First-principles data

Within DFT-PBEsol, Rb2SrCdCl6 (Fm-3m) is found to have an effective mass of electrons of 0.38 m0.
Within r2SCAN+rVV10, BiAs (Fm-3m) is found to have an orbital-resolved DOS at E_F for Bi 6s (eV⁻¹ per Bi atom) of 0.004, an orbital-resolved DOS at E_F for Bi 6p (eV⁻¹ per Bi atom) of 0.043, an orbital-resolved DOS at E_F for As 4s (eV⁻¹ per As atom) of 0.002 and an orbital-resolved DOS at E_F for As 4p (eV⁻¹ per As atom) of 0.023.
amorphous Hf85Ba15 oxide was studied in r2SCAN+rVV10 (remark: a learned potential made the glass), where its mass per unit volume equals 8.60 g/cm³.
In3NpBr7 (Cm) was studied in r2SCAN+U, where its energy above the hull (EAH) equals 134 meV per atom and its theoretical density equals 4.78 g/cm³.
Within DFT-PBEsol, AlGaSeSTe (Cc) (remark: doubtful: two programs disagree under PBEsol) is found to have a strong-absorption onset (α = 10 μm⁻¹) of 2.589 eV.
K2NaLiCu4Se4 (C2/m) was studied in DFT-HSE06 (remark: doubtful: the cell and its end members may not have kept one structure), where its mixing energy relative to KNaCu2Se2 and KLiCu2Se2 in the P-3m1 structure equals 13.50 meV per atom.
KAlZr2O6 (Pmmm) was studied in DFT-r2SCAN, where its average volume per atom equals 14 Å³ per atom.
amorphous B52N21H17Si10 at 1.729 g/cm³ was studied in r2SCAN+rVV10 (remark: a learned potential made the glass), where its hydrostatic pressure equals -2.4 GPa.